r2SCAN+rVV10 gives the (100) surface of RuO2 (space group C2/m) (20.7 Å film) a surface energy per unit area of 1.52 J/m^2. DFT-r2SCAN gives a (10-1)-oriented O4Ra2Ti surface (space group P21/c, #14) (remark: perhaps lowered by a distortion) a surface energy per unit area of 0.62 J/m^2. DFT-r2SCAN predicts that the (11-23) surface of Sc2Re3Os (space group P63/mmc) has a surface energy per unit area of 2.84 J/m^2. r2SCAN+rVV10 gives the (010) surface of HgGeS (space group Pmmn) (remark: perhaps lowered by a distortion) a surface energy per unit area of 0.29 J/m^2. r2SCAN+rVV10 predicts that a (001)-oriented BiScSe3 surface (space group P21/m, #11) has a surface energy per unit area of 0.42 J/m^2. DFT-r2SCAN gives the (112) surface of Ti4WC4N (space group Cmcm) a surface energy per unit area of 3.28 J/m^2. DFT-r2SCAN gives the (221) surface of Ca2LaAgF8 (space group P4/mmm) a surface energy per unit area of 0.56 J/m^2. DFT-HSE06 gives a (100)-oriented C3Si2W surface (space group I-4m2, #119) (9.3-Å-thick slab) (remark: doubtful: it includes the strain energy of another functional's geometry) a surface energy per unit area of 1.60 J/m^2. DFT-r2SCAN gives a (010)-oriented La2O6TiV surface (space group P21/c, #14) a surface energy per unit area of 1.34 J/m^2. DFT-r2SCAN gives the (013) surface plane of Ga2O3 (gallium(III) oxide) (space group Fddd, #70) a surface energy per unit area of 0.85 J/m^2. DFT-r2SCAN gives a (010)-oriented C4Na5S2 surface (space group Cmcm, #63) (alternative slab cut) a surface energy per unit area of 0.33 J/m^2. DFT-r2SCAN predicts that a (001)-oriented wurtzite-derived Mg2N3Sb surface (space group Cmc21, #36) (remark: may be polar) has a surface energy per unit area of 1.68 J/m^2. DFT-r2SCAN gives a (2-1-12)-oriented O8P3Rb surface (space group P-3, #147) a surface energy per unit area of 0.46 J/m^2. r2SCAN+rVV10 predicts that a (01-12)-oriented As3Bi8PbSb4 surface (space group R3m, #160) has a surface energy per unit area of 0.46 J/m^2. DFT-PBEsol gives a (11-24)-oriented H2InRuTh surface (space group P63/mmc, #194) a surface energy per unit area of 1.13 J/m^2. r2SCAN+U predicts that a (20-1)-oriented K2Co(HPO3)2·2H2O surface (space group C2/m, #12) (K-terminated, with O beneath) has a surface energy per unit area of 0.37 J/m^2. DFT (LDA) predicts that a (10-11)-oriented Ag4In surface (space group R-3m, #166) (5.1-Å-thick slab) (remark: doubtful: it includes the strain energy of another functional's geometry) has a surface energy per unit area of 0.92 J/m^2. DFT-r2SCAN gives a (0001)-oriented Co3CuSc2 surface (space group R-3m, #166) a surface energy per unit area of 1.77 J/m^2. DFT-r2SCAN gives the (311) surface plane of ZnCo2O4 (zinc cobaltite) (space group Fd-3m, #227) (ISPIN = 1) (remark: may be polar) a surface energy per unit area of 2.15 J/m^2. r2SCAN+rVV10 predicts that a (001)-oriented Ga2NaTe3Tl surface (space group C2/m, #12) has a surface energy per unit area of 0.36 J/m^2. DFT-HSE06 gives a (100)-oriented Cd2MgSSe2 surface (space group Cmc21, #36) (6.3-Å-thick slab) a surface energy per unit area of 0.35 J/m^2. MACE-MPA-0 (machine-learned potential) gives a (100)-oriented Ba4BiOSb surface (space group I4mm, #107) (7.8-Å-thick slab) a surface energy per unit area of 0.46 J/m^2. r2SCAN+SOC gives a (100)-oriented B4Nb3 surface (space group Immm, #71) (7.8-Å-thick slab) (remark: doubtful: it includes the strain energy of another functional's geometry) a surface energy per unit area of 3.26 J/m^2. DFT-r2SCAN gives a (10-10)-oriented Os5ScZr4 surface (space group R-3m, #166) a surface energy per unit area of 2.83 J/m^2.